Computed values

V$_{4}$Bi$_{3}$LaO$_{16}$ (C222) by r2SCAN+SOC => r2SCAN band gap with spin-orbit coupling 2.87 eV
PaFrO$_{3}$ (Pm$\bar{3}$m) by r2SCAN+SOC => r2SCAN band gap with spin-orbit coupling 2.28 eV
TiSrLi$_{2}$O$_{4}$ (P3$_{1}$21) by r2SCAN+SOC => r2SCAN band gap with spin-orbit coupling 4.87 eV
Na4Ge2Se5 (P-1) by r2SCAN+SOC => r2SCAN band gap with spin-orbit coupling 2.21 eV
Ag$_{2}$Ba$_{2}$TeSeF$_{2}$ (P4mm) by r2SCAN+SOC => r2SCAN band gap with spin-orbit coupling 1.64 eV
Sr2SnO2Se2 (C2/m) by r2SCAN+SOC => r2SCAN band gap with spin-orbit coupling 2.29 eV
NbAgBr$_{6}$ (R$\bar{3}$) by r2SCAN+SOC => r2SCAN band gap with spin-orbit coupling 1.18 eV
AlInS$_{3}$ (Cmc2$_{1}$) by r2SCAN+SOC => r2SCAN band gap with spin-orbit coupling 2.44 eV
orthorhombic FrK4I5 (Immm, No. 71) by r2SCAN+SOC => r2SCAN band gap with spin-orbit coupling 4.11 eV
SrTlPS$_{4}$ (Pnma) by r2SCAN+SOC => r2SCAN band gap with spin-orbit coupling 2.14 eV